Computed values

When tetragonal Ti$_{2}$FeAl [P4/mmm] is calculated with r2SCAN, the energy above the hull (EAH) is 21 meV atom⁻¹, the cohesive energy is 4.72 eV/atom, the DOS at E$_{F}$ is 0.62 per eV per atom, the bare electronic specific heat coefficient γ is 5.80 mJ/(mol K²) and the D$_{calc}$ is 4.99 g/cm³.
When tetragonal TiV$_{2}$Mo$_{5}$ [I4/mmm] is calculated with r2SCAN, the energy above the hull (EAH) is 45 meV atom⁻¹, the cohesive energy is 5.37 eV/atom, the DOS at E$_{F}$ is 0.71 per eV per atom, the bare electronic specific heat coefficient γ is 13.36 mJ/(mol K²) and the D$_{calc}$ is 8.75 g/cm³.
We ran r2SCAN+rVV10 on Ce4FeBi2 [I4/mmm] and found that its energy above the hull (EAH) is 0.0 meV atom⁻¹, its cohesive energy is 4.58 eV/atom, its DOS at E$_{F}$ is 0.82 per eV per atom, its bare electronic specific heat coefficient γ is 13.44 mJ/(mol K²), its D$_{calc}$ is 8.43 g/cm³ and its spin-orbit-corrected formation energy per atom is -0.651 eV/atom.
When orthorhombic Ba$_{4}$Y$_{2}$Cu$_{7}$O$_{15}$ [Cmmm] is calculated with r2SCAN, the energy above the hull (EAH) is 4 meV atom⁻¹, the cohesive energy is 5.05 eV/atom, the DOS at E$_{F}$ is 0.18 per eV per atom, the bare electronic specific heat coefficient γ is 11.5 mJ/(mol K²) and the D$_{calc}$ is 6.28 g/cm³.
When cubic V$_{2}$MoRu [Fm$\bar{3}$m] is calculated with PET-OMAD-S (machine-learned potential), the lowest ω$_{opt}$(Γ) (< 0 if imaginary) is 209.4 cm-1, the linear CTE α$_{avg}$ (300 K) is 6.361 ppm/K, the mode-averaged Grüneisen parameter at room temperature is 1.631, the constant-pressure heat capacity at room temperature is 91.88 J/(mol K) and the absolute entropy at 298.15 K is 104.36 J/(mol K).
We ran r2SCAN on Ta4N5 [I4/m] and found that its isochoric molar heat capacity at 50 K is 36.0 J/(mol K), its isochoric molar heat capacity at 100 K is 77.4 J/(mol K), its isochoric molar heat capacity at 200 K is 131.4 J/(mol K), its isochoric molar heat capacity at 298 K is 167.4 J/(mol K), its isochoric molar heat capacity at 600 K is 206.1 J/(mol K) and its isochoric molar heat capacity at 1000 K is 217.8 J/(mol K).
We ran r2SCAN on rhombohedral YNi$_{3}$ [R$\bar{3}$m] and found that its isochoric molar heat capacity at 50 K is 23.6 J/(mol K), its isochoric molar heat capacity at 100 K is 61.2 J/(mol K), its isochoric molar heat capacity at 200 K is 86.8 J/(mol K), its isochoric molar heat capacity at 298 K is 93.6 J/(mol K), its isochoric molar heat capacity at 600 K is 98.4 J/(mol K) and its isochoric molar heat capacity at 1000 K is 99.2 J/(mol K).
We ran r2SCAN on orthorhombic BaZn$_{5}$ [Cmcm] and found that its lattice vibrational entropy at 50 K is 33.6 J/(mol K), its lattice vibrational entropy at 100 K is 97.2 J/(mol K), its lattice vibrational entropy at 200 K is 186.6 J/(mol K), its lattice vibrational entropy at 298 K is 243.6 J/(mol K), its lattice vibrational entropy at 600 K is 346.2 J/(mol K) and its lattice vibrational entropy at 1000 K is 422.4 J/(mol K).
We ran r2SCAN on B2 ScRh and found that its isochoric molar heat capacity at 50 K is 11.2 J/(mol K), its isochoric molar heat capacity at 100 K is 30.0 J/(mol K), its isochoric molar heat capacity at 200 K is 43.2 J/(mol K), its isochoric molar heat capacity at 298 K is 46.6 J/(mol K), its isochoric molar heat capacity at 600 K is 49.0 J/(mol K) and its isochoric molar heat capacity at 1000 K is 49.6 J/(mol K).
We ran r2SCAN on tetragonal Ba$_{2}$Pd$_{4}$Sn$_{3}$Bi [P$\bar{4}$m2] and found that its energy above the hull (EAH) is 25 meV atom⁻¹, its cohesive energy is 3.99 eV/atom, its DOS at E$_{F}$ is 0.54 per eV per atom, its bare electronic specific heat coefficient γ is 12.8 mJ/(mol K²), its D$_{calc}$ is 8.38 g/cm³ and its spin-orbit-corrected formation energy per atom is -0.720 eV/atom.
When monoclinic Sr$_{2}$Fe$_{2}$BiAsN [Cm] is calculated with PBEsol+DMFT, the Sommerfeld coefficient is 25.998 mJ/(mol K²).
When cubic LaPdSb [F$\bar{4}$3m] is calculated with PBEsol, the lowest ω$_{opt}$(Γ) (< 0 if imaginary) is 114.5 cm-1, the linear CTE α$_{avg}$ (300 K) is 11.79 ppm/K, the mode-averaged Grüneisen parameter at room temperature is 1.970, the constant-pressure heat capacity at room temperature is 74.49 J/(mol K), the absolute entropy at 298.15 K is 127.41 J/(mol K) and the birefringence (n$_{e}$ − n$_{o}$) is 0.000.
We ran r2SCAN+rVV10 on hexagonal LiLaTe [P$\bar{6}$m2] and found that its energy above the hull (EAH) is 9 meV atom⁻¹, its cohesive energy is 4.00 eV/atom, its DOS at E$_{F}$ is 0.09 per eV per atom, its bare electronic specific heat coefficient γ is 0.63 mJ/(mol K²), its D$_{calc}$ is 5.95 g/cm³ and its spin-orbit-corrected formation energy per atom is -1.215 eV/atom.
When U3ScSb5 [P63/mcm] is calculated with r2SCAN+rVV10, the energy above the hull (EAH) is 0.0 meV atom⁻¹, the cohesive energy is 4.79 eV/atom, the DOS at E$_{F}$ is 0.59 per eV per atom, the bare electronic specific heat coefficient γ is 12.51 mJ/(mol K²), the D$_{calc}$ is 9.73 g/cm³ and the spin-orbit-corrected formation energy per atom is -0.762 eV/atom.
We ran r2SCAN on orthorhombic Cr$_{3}$Mn$_{5}$ [Cmmm] and found that its energy above the hull (EAH) is 17 meV atom⁻¹, its cohesive energy is 3.31 eV/atom, its DOS at E$_{F}$ is 0.52 per eV per atom, its bare electronic specific heat coefficient γ is 9.76 mJ/(mol K²) and its D$_{calc}$ is 6.21 g/cm³.
We ran r2SCAN on hexagonal Ti$_{2}$PdCuGa$_{2}$ [P$\bar{6}$m2] and found that its energy above the hull (EAH) is 16 meV atom⁻¹, its cohesive energy is 4.35 eV/atom, its DOS at E$_{F}$ is 0.41 per eV per atom, its bare electronic specific heat coefficient γ is 5.82 mJ/(mol K²) and its D$_{calc}$ is 7.51 g/cm³.